Simulation summary

ZrSiO4 [#141], (100) surface plane
functional: band alignment in G0W0 (on r2SCAN's bands)
E_vac − E_VBM at the G0W0 level: 9.59 eV

PbPdO4 [#13], (100) surface plane
functional: band alignment in G0W0 (on r2SCAN's bands)
E_vac − E_VBM at the G0W0 level: 8.45 eV
surface one-shot GW electron affinity at the most stable facet: 6.21 eV